Simulation summary

rhombohedral CdIn₄Sb₄S (112̄0) surface (space group R3m, rhombohedral), 6.8 Å film | LDA | calculated band gap: 0.48 eV
Ti2P (space group P-62m) | r2SCAN | resistivity times mean free path along worst axis: 23.3 ×10⁻¹⁶ Ω m²
tetragonal Ca₂CuFeO₃Se (space group P4/nmm, tetragonal) | HSE06 | net magnetic moment: 0.62 μB per atom
tetragonal VCo₂Zn (space group P4/mmm, tetragonal) | r2SCAN | unscreened plasma energy of free electrons: 3.34 eV | lowest plasmon: 14.75 eV | sunlight absorbed by an opaque piece: 43 % | daylight through a 10 nm film: 14 % | mean interband ε2 from 800 to 2500 nm: 30
MgP4 (space group P21/c), O on P's site, site 4e at 0.25 0.21 0.75 | r²SCAN with HSE06 band edges | unpaired electrons (charge +1): 0.00 | unpaired electrons (charge 0): 1 | unpaired electrons (charge -1): 0.00
hexagonal Ti₂SiN (space group P6₃/mmc, hexagonal) | r2SCAN | elastic constant (C11): 309 GPa | elastic constant (C12): 107 GPa | elastic constant (C13): 137 GPa | elastic constant (C33): 375 GPa | elastic constant (C44): 161 GPa
AlF₃ (0001) [R3̄c] with an Y₂C (0001) [R3̄m] overlayer | r²SCAN+rVV10 (remark: this method failed a lab check: work of separation) | work of separation: 2.24 J/m²
triclinic CuTi₃Sn₂(PO₄)₆ (space group P1, triclinic) | r²SCAN+U | energy above hull: 39 meV/atom | density: 3.61 g/cm³ | formation energy with spin-orbit coupling: -2.522 eV/atom
NiCuSb4 (space group P21/c) | r2SCAN | permittivity at 633 nm (ε1): -10 | permittivity at 633 nm (ε2): 38
monoclinic Y₃Co₂Ge₄ (space group C2/m, monoclinic) | r2SCAN | formation energy: -0.72 eV per atom
BaCu(CO3)F2 (space group P63/m) | r2SCAN (remark: without LO-TO splitting) | highest zone-center phonon frequency: 1424 cm⁻¹
parahopeite (Zn₃(PO₄)₂·4H₂O) | r2SCAN | mean Bader basin volume (Zn): 9.8 Å³ | mean Bader basin volume (H): 1.7 Å³ | mean Bader basin volume (P): 2.8 Å³ | mean Bader basin volume (O): 15.1 Å³
orthorhombic Ca₄InSnN₂ (space group Amm2, orthorhombic) | r2SCAN | states at the Fermi level: 0.20 per eV per atom
orthorhombic FeAl (space group Imma, orthorhombic) | r2SCAN | log moment slope with log volume: 0.86 | hydrostatic bulk modulus: 138 GPa [lab value: FeAl (Pm-3m): bulk modulus 138 GPa (298 K, isothermal)]
orthorhombic SrMgO₂ (space group Pnma, orthorhombic), free holes | r²SCAN + SOC | highest power factor over relaxation time (300 K): 21 ×10¹⁰ W/(m K² s) | highest power factor over relaxation time (600 K): 35 ×10¹⁰ W/(m K² s) | highest power factor over relaxation time (900 K): 40 ×10¹⁰ W/(m K² s)
alpha-PbO2-type GeO₂, C at the O position | r²SCAN with HSE06 band edges (remark: further charges may be stable) | transition level above valence band (+1/0): 2.28 eV | transition level below conduction band (+1/0): 1.70 eV | transition level above valence band (0/-1): 3.08 eV | transition level below conduction band (0/-1): 0.89 eV
orthorhombic MgGa₂GeN₄ (space group Pmn2₁, orthorhombic) | HSE06 | calculated band gap: 3.63 eV
monoclinic Y₄SbAs₂Te (space group P2/m, monoclinic) | r²SCAN+rVV10 | plasma frequency: 3.61 eV | rms Fermi velocity: 7.49 ×10⁵ m/s | resistivity times mean free path: 28.4 ×10⁻¹⁶ Ω m² | lowest plasma frequency: 3.42 eV | highest plasma frequency: 3.75 eV | resistivity times mean free path along best axis: 26.7 ×10⁻¹⁶ Ω m²
Im-3m V(110) on P-6m2 WN(10-10) | r²SCAN+rVV10 | work of separation: 5.06 J/m² | shortest distance across: 1.88 Å | contact potential: -0.0728 eV
orthorhombic VRhIr₂ (space group Ama2, orthorhombic) | r2SCAN | field gradient Vzz (V): 1.78 ×10²¹ V/m² | field gradient's asymmetry (V): 0.99 | quadrupole coupling size (V): 2.23 MHz | highest NQR line (V): 0.428 MHz | field gradient Vzz (Rh): 2.46 ×10²¹ V/m² | field gradient's asymmetry (Rh): 0.84
Si₂N₂O (010) [Cmc2₁] with a Mo₃B₂ (110) [P4/mbm] overlayer | r²SCAN+rVV10 | shortest distance across: 1.47 Å | interface dipole: -0.0783 eV
NaAgSbBr6 (space group P312) | HSE06 | sizes of the largest moments within atomic spheres (Sb): 0.15 μB | sizes of the largest moments within atomic spheres (Br): 0.10 μB
AuInTe2 (space group P1) | optB88-vdW | mean electron effective mass: 0.33 electron masses
monoclinic Na₂FeInO₄ (space group P2/m, monoclinic) | HSE06 | sizes of the largest moments within atomic spheres (Fe): 4.09 μB | sizes of the largest moments within atomic spheres (O): 0.20 μB
LaZn2Ge2 (space group P4/nmm) | r2SCAN | states at the Fermi level: 0.25 per eV per atom
tetragonal Ba₂Pd₃ZnGa₄ (space group P4̄m2, tetragonal) | r2SCAN (remark: metallic, and in good metals electrons carry most of the heat) | bulk over shear modulus: 5.49 | longitudinal sound speed: 3.44 km/s | transverse sound speed: 1.32 km/s | mean sound speed: 1.49 km/s | Debye temperature: 160 K | minimum lattice thermal conductivity: 0.44 W/(m K)
orthorhombic GeNbS₃ (space group Pnma, orthorhombic) | r²SCAN+rVV10 | quadrupole coupling size (Nb): 38.2 MHz | highest NQR line (Nb): 5.95 MHz
monoclinic YTiS₃ (space group P2₁/c, monoclinic) | r2SCAN | nearest neighbours (Ti–S): 2.36 Å | nearest neighbours (Y–S): 2.80 Å
Sr2CaSi6 (space group P6/mmm) | r2SCAN | mean Bader basin volume (Sr): 18.8 Å³ | mean Bader basin volume (Ca): 14.8 Å³ | mean Bader basin volume (Si): 24.2 Å³
orthorhombic TiWP₂ (space group Imm2, orthorhombic) | r2SCAN | unscreened plasma energy of free electrons: 1.56 eV | least unscreened plasma energy over polarisations: 0.99 eV | lowest plasmon: 21.73 eV | sunlight absorbed by an opaque piece: 49 % | daylight through a 10 nm film: 20 % | width of hyperbolic range: 0.00 eV
orthorhombic BaPd₃In₂ (space group Cmcm, orthorhombic) | r2SCAN | reflectance (450 nm): 49 % | reflectance (550 nm): 57 % | reflectance (633 nm): 61 % | reflectance (650 nm): 62 %
Co2IrPd (space group P4/mmm), 193Ir Mössbauer spectrum | r2SCAN | isomer shift against Ir metal (Ir): 0.41 mm/s